DFT results

Within r2SCAN+rVV10, rhombohedral Ac2SI2 (R-3m, No. 166) is found to have a formation energy relative to the convex hull of 0.0 meV atom⁻¹, an atomisation energy per atom of 4.67 eV atom⁻¹, a N(EF) of 0.26 per eV per atom, a Sommerfeld constant without mass enhancement of 3.05 mJ/(mol K²), a mass density of 6.63 g cm⁻³ and an energy of formation including the spin-orbit interaction of -1.917 eV atom⁻¹. monoclinic PdGeBi (C2/m, No. 12) was studied in r2SCAN, where its formation energy relative to the convex hull equals 110 meV atom⁻¹, its atomisation energy per atom equals 3.59 eV atom⁻¹, its N(EF) equals 0.34 per eV per atom, its Sommerfeld constant without mass enhancement equals 2.43 mJ/(mol K²), its mass density equals 9.59 g cm⁻³ and its energy of formation including the spin-orbit interaction equals -0.149 eV atom⁻¹. MnPd15Au4 (P4/mmm) was studied in r2SCAN, where its formation energy relative to the convex hull equals 0.0 meV atom⁻¹, its atomisation energy per atom equals 4.05 eV atom⁻¹, its N(EF) equals 0.93 per eV per atom, its Sommerfeld constant without mass enhancement equals 43.8 mJ/(mol K²), its mass density equals 13.14 g cm⁻³ and its energy of formation including the spin-orbit interaction equals -0.130 eV atom⁻¹. Mg6Rh5Pd (Cmmm) was studied in r2SCAN, where its formation energy relative to the convex hull equals 2 meV atom⁻¹, its atomisation energy per atom equals 3.99 eV atom⁻¹, its N(EF) equals 0.45 per eV per atom, its Sommerfeld constant without mass enhancement equals 12.7 mJ/(mol K²) and its mass density equals 7.14 g cm⁻³. Within r2SCAN+rVV10, monoclinic BaSrAs (P21/m, No. 11) is found to have a formation energy relative to the convex hull of 92 meV atom⁻¹, an atomisation energy per atom of 3.47 eV atom⁻¹, a N(EF) of 0.32 per eV per atom, a Sommerfeld constant without mass enhancement of 2.28 mJ/(mol K²) and a mass density of 3.43 g cm⁻³. Within r2SCAN, CaMgNi3B (P6/mmm) is found to have a formation energy relative to the convex hull of 0.0 meV atom⁻¹, an atomisation energy per atom of 4.30 eV atom⁻¹, a N(EF) of 0.42 per eV per atom, a Sommerfeld constant without mass enhancement of 5.88 mJ/(mol K²) and a mass density of 5.05 g cm⁻³. Within r2SCAN, orthorhombic TiPtP (Pnma, No. 62) is found to have a formation energy relative to the convex hull of 96 meV atom⁻¹, an atomisation energy per atom of 5.58 eV atom⁻¹, a N(EF) of 0.22 per eV per atom, a Sommerfeld constant without mass enhancement of 1.53 mJ/(mol K²), a mass density of 10.44 g cm⁻³ and an energy of formation including the spin-orbit interaction of -0.978 eV atom⁻¹. tetragonal FePt12Zn3 (P4/mmm, No. 123) was studied in r2SCAN, where its formation energy relative to the convex hull equals 0.0 meV atom⁻¹, its atomisation energy per atom equals 5.18 eV atom⁻¹, its N(EF) equals 0.78 per eV per atom, its Sommerfeld constant without mass enhancement equals 29.6 mJ/(mol K²), its mass density equals 18.25 g cm⁻³ and its energy of formation including the spin-orbit interaction equals -0.330 eV atom⁻¹.